HfTiSn in P63/mmc by r2SCAN -> interband ε2 (3 eV) 12, interband ε2 (5 eV) 11
ZrFeRu2C in P4/mmm by r2SCAN -> interband ε2 (3 eV) 29, interband ε2 (5 eV) 10
U2Co3Ge in P63/mmc by r2SCAN -> interband ε2 (0.5 eV) 56, interband ε2 (0.75 eV) 45, interband ε2 (1 eV) 47, interband ε2 (1.25 eV) 46, interband ε2 (1.5 eV) 42, interband ε2 (2 eV) 36
SnTi3H in Pm-3m, no. 221 by r2SCAN -> interband ε2 (0.5 eV) 74, interband ε2 (0.75 eV) 47, interband ε2 (1 eV) 36, interband ε2 (1.25 eV) 27, interband ε2 (1.5 eV) 21, interband ε2 (2 eV) 19
Pd4RhFe4 in I4/mmm, no. 139 by r2SCAN -> interband ε2 (3 eV) 14, interband ε2 (5 eV) 5.7
LiBaCu2P2 in P-3m1 by r2SCAN -> interband ε2 (0.5 eV) 23, interband ε2 (0.75 eV) 13, interband ε2 (1 eV) 9.1, interband ε2 (1.25 eV) 7.8, interband ε2 (1.5 eV) 6.5, interband ε2 (2 eV) 6.1
CuPd2Zr3 in P4/mmm, no. 123 by r2SCAN -> interband ε2 (3 eV) 6.2, interband ε2 (5 eV) 11
Ba2Pt8Ge in Amm2 by r2SCAN -> interband ε2 (0.5 eV) 80, interband ε2 (0.75 eV) 49, interband ε2 (1 eV) 35, interband ε2 (1.25 eV) 31, interband ε2 (1.5 eV) 28, interband ε2 (2 eV) 22